DFT results

When Mn2IrNi3Ga2 (#115) is calculated with r²SCAN, the unit cell volume is 100.4 Å³, the number of formula units Z is 1 and the volume per atom is 12.55 Å³. When GeSi3 (P3m1) is calculated with HISS+SOC, the unit cell volume (12 atoms) is 245.5 Å³ and the volume per atom is 20.46 Å³. When C2H4N2O2 (P21/c) is calculated with HSE06+D3, the unit cell volume (20 atoms) is 176.7 Å³. When MnCo2Al2Ga2 (Fmm2) is calculated with PET-OMat-S (machine-learned potential), the unit cell volume (56 atoms) is 751.8 Å³. We ran SevenNet-l3i5 (machine-learned potential) on Sn2SiGe2 (#44) and found that its unit cell volume is 542.7 Å³ and its number of atoms in the cell is 20. When La6CoCu2 (#14) is calculated with r²SCAN, the unit cell volume (Z = 2) is 537.7 Å³ and the volume per atom is 29.87 Å³. When SrAg2SiSe2S2 (#5) is calculated with r²SCAN, the unit cell volume is 377.3 Å³ and the number of atoms in the cell is 16. We ran PBE+D3(BJ) on SnSb2O6 (R3) and found that its unit cell volume (hexagonal axes, 27 atoms) is 405.2 Å³. We ran r²SCAN on Li2SrCa2O4 (#166) and found that its unit cell volume (hexagonal axes, 27 atoms) is 342.9 Å³ and its volume per atom is 12.70 Å³. When GaInSe3 (Cmc21) is calculated with rev-vdW-DF2, the unit cell volume is 520.9 Å³ and the number of formula units Z is 4. When InB5AsSb5 (Cm) is calculated with PBE, the unit cell volume (24 atoms) is 479.3 Å³. When AgCl (#186) is calculated with WC, the unit cell volume (4 atoms) is 104.6 Å³. When Sr2SiGeH12 (R-3m) is calculated with HSE06, the unit cell volume (hexagonal axes) is 483.6 Å³ and the number of formula units Z is 3. When beta-LaSc3B4O12 (R32) is calculated with SevenNet-l3i5 (machine-learned potential), the unit cell volume (hexagonal axes, 60 atoms) is 684.0 Å³. When MoOCl2 (#12) is calculated with HSEsol, the unit cell volume (Z = 4) is 323.2 Å³. When ScIrRhSi2 (#119) is calculated with PBEsol, the unit cell volume (Z = 2) is 153.2 Å³.